Within r2SCAN, La2TiIr4Si3 [P-4m2] (remark: metallic, and in good metals electrons carry most of the heat) is found to have a B/G of 2.51, a longitudinal acoustic velocity of 4.88 km s⁻¹, a S-wave velocity V_S of 2.49 km s⁻¹, an average sound velocity of 2.79 km s⁻¹, a T_Debye of 317 K and a minimum lattice thermal conductivity of 0.80 W/mK.
Sr4Bi2O [I4/mmm] was studied in r2SCAN+rVV10, where its B/G equals 1.47, its longitudinal acoustic velocity equals 3.72 km s⁻¹, its S-wave velocity V_S equals 2.22 km s⁻¹, its average sound velocity equals 2.46 km s⁻¹, its T_Debye equals 233 K and its minimum lattice thermal conductivity equals 0.46 W/mK.
Within r2SCAN, Ni5Zn4Al [P4/mmm] (remark: metallic, and in good metals electrons carry most of the heat) is found to have a B/G of 2.71, a longitudinal acoustic velocity of 5.54 km s⁻¹, a S-wave velocity V_S of 2.75 km s⁻¹, an average sound velocity of 3.09 km s⁻¹, a T_Debye of 406 K and a minimum lattice thermal conductivity of 1.2 W/mK.
LiBaAlF6 [P2_1/c] was studied in r2SCAN, where its B/G equals 1.79, its longitudinal acoustic velocity equals 4.25 km s⁻¹, its S-wave velocity V_S equals 2.40 km s⁻¹, its average sound velocity equals 2.67 km s⁻¹, its T_Debye equals 340 K and its minimum lattice thermal conductivity equals 0.92 W/mK.